Crystal; Symmetry; Case; Theory; Remark; Result
Mg2Cd3TeS4; I-4m2; N on S's site, site 4f at 0 0.5 0.64, in the growth that favours it most; r2SCAN+rVV10 with HSE06 band edges; further charges may be stable; "defect formation energy at the valence band maximum (q = 0) 2.62 eV; defect formation energy at the valence band maximum (q = -1) 3.02 eV"
tungstenite (WS₂); #194; substitutional N on the S site (N_{S}), in the growth environment that most promotes this defect; r2SCAN+rVV10 with HSE06 band edges; -; "defect formation energy at the valence band maximum (q = 0) 1.49 eV; defect formation energy at the valence band maximum (q = -1) 1.65 eV"
MgCdSi₂P₄; #82; P-site vacancy (V_{P}), in the growth environment that most promotes this defect; r2SCAN with HSE06 band edges; -; "defect formation energy at the valence band maximum (q = +3) 0.94 eV; defect formation energy at the valence band maximum (q = +2) 1.24 eV; defect formation energy at the valence band maximum (q = +1) 1.58 eV; defect formation energy at the valence band maximum (q = 0) 2.60 eV; defect formation energy at the valence band maximum (q = -1) 4.05 eV; defect formation energy at the valence band maximum (q = -2) 6.44 eV"
HP3-SiS₂; -; S antisite on the Si site (S_{Si}), in the growth environment that most promotes this defect; r2SCAN with HSE06 band edges; -; "defect formation energy at the valence band maximum (q = +2) 0.75 eV; defect formation energy at the valence band maximum (q = +1) 1.29 eV; defect formation energy at the valence band maximum (q = 0) 2.53 eV; defect formation energy at the valence band maximum (q = -1) 4.85 eV; defect formation energy at the valence band maximum (q = -2) 7.75 eV; defect formation energy at the valence band maximum (q = -3) 12.07 eV"
CaSc₂O₄; #227; substitutional Li on the Ca site (Li_{Ca}), in the growth environment that most promotes this defect; r2SCAN with HSE06 band edges; -; "defect formation energy at the valence band maximum (q = +1) 2.00 eV; defect formation energy at the valence band maximum (q = 0) 2.01 eV; defect formation energy at the valence band maximum (q = -1) 3.07 eV"
CsSbH₂Cl₈; #2; Cs-site vacancy (V_{Cs}), assuming phase equilibrium with the bulk decomposition products; r2SCAN+rVV10 with HSE06 band edges; further charges may be stable; "defect formation energy at the valence band maximum (q = 0) 0.79 eV; defect formation energy at the valence band maximum (q = -1) 2.41 eV"
CuHgSCl; Pmma; Cl vacancy, site 2e at 0.25 0 0.06, in the growth that favours it most; r2SCAN+rVV10 with HSE06 band edges; -; "defect formation energy at the valence band maximum (q = +1) 0.17 eV; defect formation energy at the valence band maximum (q = -1) 2.15 eV"
rock-salt PbTe; #225; Te antisite on the Pb site (Te_{Pb}), in the growth environment that most promotes this defect; r2SCAN+rVV10 with HSE06 band edges; further charges may be stable; "defect formation energy at the valence band maximum (q = +2) -0.01 eV; defect formation energy at the valence band maximum (q = +1) 0.48 eV; defect formation energy at the valence band maximum (q = 0) 1.09 eV; defect formation energy at the valence band maximum (q = -1) 1.67 eV; defect formation energy at the valence band maximum (q = -2) 2.19 eV"
α-Si₃N₄; -; substitutional Mn on the Si site (Mn_{Si}), 6c position, (x, y, z) = (0.08, 0.51, 0), growth chemical potentials minimizing the defect's E_form; r2SCAN with HSE06 band edges; further charges may be stable; "defect formation energy at the valence band maximum (q = 0) 2.52 eV; defect formation energy at the valence band maximum (q = -1) 4.90 eV; defect formation energy at the valence band maximum (q = -2) 8.60 eV; defect formation energy at the valence band maximum (q = -3) 15.41 eV"
GaPoBr; #14; substitutional Sn on the Ga site (Sn_{Ga}), in the growth environment that most promotes this defect; r2SCAN+rVV10 with HSE06 band edges; -; "defect formation energy at the valence band maximum (q = +1) -0.46 eV; defect formation energy at the valence band maximum (q = 0) 0.72 eV; defect formation energy at the valence band maximum (q = -1) 2.20 eV"
YPSe₃S; #2; substitutional Br on the Se site (Br_{Se}), Wyckoff position 2i (0.43, 0.26, 0.38), at the chemical potential limit that most favours the defect; r2SCAN+rVV10 with HSE06 band edges; -; "defect formation energy at the valence band maximum (q = +1) 0.00 eV; defect formation energy at the valence band maximum (q = 0) 1.18 eV; defect formation energy at the valence band maximum (q = -1) 2.55 eV"
sanbornite (BaSi₂O₅); -; interstitial O (Oᵢ), in the growth environment that most promotes this defect; r2SCAN with HSE06 band edges; -; "defect formation energy at the valence band maximum (q = +1) 1.23 eV; defect formation energy at the valence band maximum (q = 0) 2.51 eV; defect formation energy at the valence band maximum (q = -1) 5.56 eV; defect formation energy at the valence band maximum (q = -2) 8.92 eV"
RbZr2(PO4)3; R-3c; Sc on Zr's site, in the growth that favours it most; r2SCAN with HSE06 band edges; further charges may be stable; "defect formation energy at the valence band maximum (q = 0) 1.55 eV; defect formation energy at the valence band maximum (q = -1) 3.08 eV"
open-framework Si (Si24); -; interstitial Si (Siᵢ), in the growth environment that most promotes this defect; r2SCAN with HSE06 band edges; -; "defect formation energy at the valence band maximum (q = +2) 2.42 eV; defect formation energy at the valence band maximum (q = +1) 2.31 eV; defect formation energy at the valence band maximum (q = 0) 2.75 eV; defect formation energy at the valence band maximum (q = -1) 3.75 eV; defect formation energy at the valence band maximum (q = -2) 5.50 eV"
orthorhombic CaZrO₃; -; Zr-site vacancy (V_{Zr}), in the growth environment that most promotes this defect; r2SCAN with HSE06 band edges; -; "defect formation energy at the valence band maximum (q = -3) 12.16 eV; defect formation energy at the valence band maximum (q = -4) 13.96 eV"
Ca₁₁Al₁₄O₃₂; #5; substitutional F on the O site (F_{O}), 4c position, (x, y, z) = (0.22, 0.3, 0.63), growth chemical potentials minimizing the defect's E_form; r2SCAN with HSE06 band edges; -; "defect formation energy at the valence band maximum (q = +1) -3.58 eV; defect formation energy at the valence band maximum (q = -1) 5.85 eV"
Ba₃Si₂B₆O₁₆; #2; B-site vacancy (V_{B}), Wyckoff position 2i (0.48, 0.09, 0.25), at the chemical potential limit that most favours the defect; r2SCAN with HSE06 band edges; further charges may be stable; defect formation energy at the valence band maximum (q = -3) 12.67 eV
LaSbO₄; #14; Sb antisite on the La site (Sb_{La}), in the growth environment that most promotes this defect; r2SCAN with HSE06 band edges; further charges may be stable; "defect formation energy at the valence band maximum (q = +2) -3.63 eV; defect formation energy at the valence band maximum (q = +1) -1.17 eV; defect formation energy at the valence band maximum (q = 0) 0.65 eV"
delafossite AgAlO2; R-3m; interstitial Al, in equilibrium with the phases into which the crystal would decompose; r2SCAN with HSE06 band edges; further charges may be stable; "defect formation energy at the valence band maximum (q = +3) 4.49 eV; defect formation energy at the valence band maximum (q = +2) 5.13 eV; defect formation energy at the valence band maximum (q = +1) 6.28 eV"
Ga4SnS7; Pc; F on S's site, site 2a at 0.36 0.42 0.69, in the growth that favours it most; r2SCAN with HSE06 band edges; further charges may be stable; "defect formation energy at the valence band maximum (q = +1) -0.79 eV; defect formation energy at the valence band maximum (q = 0) 1.63 eV; defect formation energy at the valence band maximum (q = -1) 3.43 eV; defect formation energy at the valence band maximum (q = -2) 6.37 eV; defect formation energy at the valence band maximum (q = -3) 9.18 eV"
K₅AgO₂S; #123; Ag-site vacancy (V_{Ag}), in the growth environment that most promotes this defect; r2SCAN+rVV10 with HSE06 band edges; -; "defect formation energy at the valence band maximum (q = +2) 1.63 eV; defect formation energy at the valence band maximum (q = +1) 1.17 eV; defect formation energy at the valence band maximum (q = 0) 2.04 eV; defect formation energy at the valence band maximum (q = -1) 3.62 eV"
Mg₃Te₂Se; #9; substitutional N on the Te site (N_{Te}), 4a site, fractional coordinates 0.39, 0.25, 0.64, growth limit where the defect forms most readily; r2SCAN+rVV10 with HSE06 band edges; further charges may be stable; "defect formation energy at the valence band maximum (q = 0) 2.31 eV; defect formation energy at the valence band maximum (q = -1) 3.13 eV"
orthorhombic GeSe; -; substitutional Br on the Se site (Br_{Se}), in the growth environment that most promotes this defect; r2SCAN+rVV10 with HSE06 band edges; -; "defect formation energy at the valence band maximum (q = +1) 0.37 eV; defect formation energy at the valence band maximum (q = -1) 2.81 eV"
BaAl₄S₇; #31; Al-site vacancy (V_{Al}), 4b site (0.25, 0.18, 0.42), under growth conditions most favorable to the defect; r2SCAN with HSE06 band edges; -; defect formation energy at the valence band maximum (q = -3) 7.56 eV